Computed values

Task: estimate the r2SCAN+rVV10 result for LiSnN (C2/m).
Answer: Im ε_inter at ħω = 0.5 eV 0.43, Im ε_inter at ħω = 0.75 eV 3.3, Im ε_inter at ħω = 1 eV 5.2, Im ε_inter at ħω = 1.25 eV 6.5, Im ε_inter at ħω = 1.5 eV 7.7 and Im ε_inter at ħω = 2 eV 7.5

Q: What does r²SCAN give for Mg3Zn2Ga3 (Cmcm)?
A: The hyperbolic bandwidth is 0.00 eV and the average imaginary part of the interband relative permittivity (800–2500 nm) is 56.

Task: estimate the r²SCAN result for Al2GaP2As (No. 119) (+4.5% strain along the [110] axis, no transverse cell relaxation).
Answer: avg. NN distance rNN 2.422 angstrom, minimum distance from P to its nearest neighbors 2.411 angstrom and first-shell P bond distance (max.) 2.418 angstrom

Task: estimate the r2SCAN+rVV10 result for R-3m NaTlO2(10-14) on P63/mmc WSe2(0001).
Answer: work of interfacial separation 0.373 J/m², shortest interatomic distance across the interface 3.26 angstrom and interfacial dipole -0.0748 eV

Task: estimate the r²SCAN result for PdHf2Sb3(100) (No. 115) (top layer HfSb2, then HfPdSb).
Answer: workfunction 4.39 eV

Task: estimate the r²SCAN result for SnFe8Zr3 (No. 160).
Answer: ⟨V_Bader⟩(Zr) 14.3 Å3, ⟨V_Bader⟩(Fe) 14.3 Å3 and ⟨V_Bader⟩(Sn) 20.5 Å3

Task: estimate the HISS result for Ca2SrF6 (No. 162).
Answer: lowest ω_opt(Γ) (< 0 if imaginary) 84.30 cm-1

Q: What does r2SCANh give for MgPb3Se2Te2 (Cmm2)?
A: The calculated smallest valence-to-conduction band gap at the same k-point is 1.240 eV.

Q: What does r2SCAN+rVV10 give for amorphous Sn–In–Ga–Si–O (10.6 at.% Sn, 10.3 at.% In, 9.5 at.% Ga, 6.2 at.% Si and 63.4 at.% O) (remark: a learned potential made the glass; this method failed its lab check; its conductivities tend to be low)?
A: The κAF(600 K) is 0.764 W/(m·K).

Task: estimate the r²SCAN result for a substitutional palladium impurity at the indium site (Pd_In) in InSb-I (sublattice concentration 1/16) (remark: doubtful).
Answer: M_tot per cell 0.001 Bohr magnetons and maximum atom-resolved spin moment 0.000 Bohr magnetons

Task: estimate the HSE06 result for VNiRb2S4 (No. 70).
Answer: calculated smallest direct band-gap energy Eg,dir 2.05 eV

Q: What does r²SCAN give for La4Rh2Pd5 (P2/m) (remark: metallic, and in good metals electrons carry most of the heat)?
A: The B/G is 4.24, the longitudinal wave speed cL is 3.77 km s⁻¹, the sound velocity vT (shear mode) is 1.60 km s⁻¹, the average acoustic velocity is 1.80 km s⁻¹, the characteristic Debye temperature Θ is 192 K and the lower limit of lattice thermal conductivity is 0.49 W/(m·K).

Q: What does r2SCAN shifted to the HSE06 gap give for Ti2Tl2O7 (No. 12)?
A: The refractive index at 589 nm at 29° to the c axis is 2.16, the index of refraction for b-polarized light (589 nm) is 2.18 and the refractive index at 589 nm in a direction 18° from the a axis is 2.24.

Q: What does r²SCAN give for AgPd3Zr6Hf2 (No. 123)?
A: The stiffness matrix element C11 is 207 GPa, the stiffness matrix element C12 is 77.0 GPa, the stiffness matrix element C13 is 107 GPa, the stiffness matrix element C33 is 146 GPa, the stiffness matrix element C44 is 67.1 GPa and the stiffness matrix element C66 is 46.7 GPa.

Task: estimate the HSE06 result for CdBaNaSb (No. 216).
Answer: average volume per atom 33.1 Å^3/atom

Task: estimate the AM05 result for Ga2Y6O (No. 225).
Answer: average volume per atom 23.0 Å^3/atom

Task: estimate the r2SCAN+rVV10 result for AuBa2TeSe5 (No. 36).
Answer: electron occupation of the 5p subshell per barium atom 6.0, occupied Ba 5p band centre relative to EF -12.74 eV, electron occupation of the 5d subshell per gold atom 9.5, occupied Au 5d band centre relative to EF -3.87 eV, electron occupation of the 5s subshell per tellurium atom 1.9 and occupied Te 5s band centre relative to EF -11.88 eV

Task: estimate the r2SCAN+SOC result for conduction electrons in CuYOSe (No. 129).
Answer: maximum power factor per unit relaxation time (PF/τ) at 600 K 22 ×10¹⁰ W/(m K² s) and maximum power factor per unit relaxation time (PF/τ) at 900 K 48 ×10¹⁰ W/(m K² s)

Task: estimate the r²SCAN result for K5NbC8N8 (No. 82).
Answer: ⟨V_Bader⟩(K) 21.0 Å3, ⟨V_Bader⟩(Nb) 10.9 Å3, ⟨V_Bader⟩(C) 10.8 Å3 and ⟨V_Bader⟩(N) 22.4 Å3

Task: estimate the r²SCAN result for Sn2AuAgLa2 (No. 156).
Answer: Im ε_inter at ħω = 0.5 eV 13, Im ε_inter at ħω = 0.75 eV 11, Im ε_inter at ħω = 1 eV 13, Im ε_inter at ħω = 1.25 eV 22, Im ε_inter at ħω = 1.5 eV 40 and Im ε_inter at ħω = 2 eV 22

Task: estimate the r²SCAN result for PtPd6Ti (No. 123).
Answer: σ_abs/V for a small spherical nanoparticle in water at λ = 400–700 nm 10 μm²/μm³ and σ_abs/V for a small spherical nanoparticle in water at λ = 700–1350 nm 2.9 μm²/μm³

Q: What does r²SCAN give for LuB2C (No. 55)?
A: The average Bader charge of Lu is 1.75 e, the average Bader charge of B is 0.39 e and the average Bader charge of C is -2.52 e.

Task: estimate the LDA result for vacancy-ordered double perovskite PdRb2Br6(110) (No. 225) (slab thickness = 14.6 Å).
Answer: calculated smallest valence-to-conduction band gap at the same k-point 0.663 eV

Task: estimate the r²SCAN result for Sc2GaAl2 (P4/mbm).
Answer: average Bader charge of Sc 1.39 e, average Bader charge of Ga -1.75 e and average Bader charge of Al -0.51 e